We ran r²SCAN+rVV10 on BrI₅In₆ (C2/m) and found that its mean Bader basin volume (In) is 30.8 Å³, its mean Bader basin volume (I) is 47.1 Å³ and its mean Bader basin volume (Br) is 36.1 Å³.

When Ba3Bi2(PO4)4 (C2/c) is calculated with r2SCAN, the mean Bader basin volume (Ba) is 23.8 Å³, the mean Bader basin volume (Bi) is 18.8 Å³, the mean Bader basin volume (P) is 2.8 Å³ and the mean Bader basin volume (O) is 15.6 Å³.

We ran r2SCAN on Ir₂MgZr₂ (Immm) and found that its mean Bader basin volume (Mg) is 5.8 Å³, its mean Bader basin volume (Zr) is 14.7 Å³ and its mean Bader basin volume (Ir) is 28.8 Å³.

When AgAs₂Pd₈ (C2/m) is calculated with r2SCAN, the mean Bader basin volume (Pd) is 16.6 Å³, the mean Bader basin volume (Ag) is 16.2 Å³ and the mean Bader basin volume (As) is 13.4 Å³.

We ran r2SCAN on Al₄Ni₁₅Rh (P4/mmm) and found that its mean Bader basin volume (Ni) is 12.5 Å³, its mean Bader basin volume (Rh) is 14.2 Å³ and its mean Bader basin volume (Al) is 5.0 Å³.

We ran r²SCAN+rVV10 on In₃NpSc₂Se₆ (C2/m) and found that its mean Bader basin volume (Sc) is 11.1 Å³, its mean Bader basin volume (In) is 27.7 Å³, its mean Bader basin volume (Np) is 21.6 Å³ and its mean Bader basin volume (Se) is 31.8 Å³.

We ran r²SCAN+rVV10 on Tl2AtBr (R-3m) and found that its mean Bader basin volume (Tl) is 33.4 Å³, its mean Bader basin volume (At) is 53.2 Å³ and its mean Bader basin volume (Br) is 38.7 Å³.

We ran r²SCAN+U on AgF₅Fe (C2/c) and found that its mean Bader basin volume (Ag) is 16.2 Å³, its mean Bader basin volume (Fe) is 7.1 Å³ and its mean Bader basin volume (F) is 15.1 Å³.

When Cl₆IrNa₃ (P2₁/c) is calculated with r2SCAN, the mean Bader basin volume (Na) is 9.5 Å³, the mean Bader basin volume (Ir) is 15.0 Å³ and the mean Bader basin volume (Cl) is 29.8 Å³.

We ran r²SCAN+U on Dy₅Mo₂O₁₂ (C2) and found that its mean Bader basin volume (Dy) is 13.6 Å³, its mean Bader basin volume (Mo) is 9.5 Å³ and its mean Bader basin volume (O) is 13.6 Å³.

We ran r2SCAN on Zr4RhAl (I422) and found that its mean Bader basin volume (Zr) is 19.2 Å³, its mean Bader basin volume (Rh) is 25.7 Å³ and its mean Bader basin volume (Al) is 18.6 Å³.

When MnSbZn (P2₁/m) is calculated with r2SCAN, the mean Bader basin volume (Mn) is 13.0 Å³, the mean Bader basin volume (Zn) is 15.7 Å³ and the mean Bader basin volume (Sb) is 28.1 Å³.